First-principles data

CsCuUTe3 (Cmcm) by r2SCAN+rVV10 → volumetric mass density 6.52 g/cm^3, decomposition energy (negative if stable) -66 meV/atom, atomisation energy per atom 4.04 eV/atom
Rb3BP2 (Immm) by r2SCAN+rVV10 → volumetric mass density 2.82 g/cm^3, decomposition energy (negative if stable) 18 meV/atom, atomisation energy per atom 3.17 eV/atom
LaBa2Ag5S6 (C2/m) by GGA-PBE → volumetric mass density 5.59 g/cm^3, decomposition energy (negative if stable) -12 meV/atom, atomisation energy per atom 3.87 eV/atom
ReTiCa2O6 (P21/c) by r2SCAN+U → volumetric mass density 5.94 g/cm^3
ordered Mg0.5Zn0.5S (P3m1) by GGA-PBE → volumetric mass density 2.95 g/cm^3, atomisation energy per atom 3.29 eV/atom
YbHgSn (P63mc) by r²SCAN → volumetric mass density 10.60 g/cm^3, decomposition energy (negative if stable) -41 meV/atom, atomisation energy per atom 2.50 eV/atom, DOS at EF 0.23 per eV per atom
SbB3O6 (C2) by r2SCAN+D4 → volumetric mass density 3.88 g/cm^3, decomposition energy (negative if stable) 136 meV/atom
V2NbTaO10 (P21/c) by r2SCAN+rVV10 → volumetric mass density 4.01 g/cm^3, decomposition energy (negative if stable) 8 meV/atom, atomisation energy per atom 6.60 eV/atom
Ti6C3O4 (C2/m) by r2SCAN+rVV10 → volumetric mass density 4.84 g/cm^3, decomposition energy (negative if stable) -20 meV/atom, atomisation energy per atom 7.14 eV/atom, DOS at EF 0.33 per eV per atom
PdBaNaH3 (P63/mmc) by r²SCAN → volumetric mass density 4.64 g/cm^3, decomposition energy (negative if stable) -8 meV/atom, atomisation energy per atom 2.88 eV/atom
ULa2O6 (P-3m1) by r²SCAN → volumetric mass density 7.82 g/cm^3, decomposition energy (negative if stable) -65 meV/atom, atomisation energy per atom 7.05 eV/atom
silver chloroplatinate (R-3) by r2SCAN+rVV10 → volumetric mass density 5.20 g/cm^3, decomposition energy (negative if stable) -64 meV/atom, atomisation energy per atom 2.98 eV/atom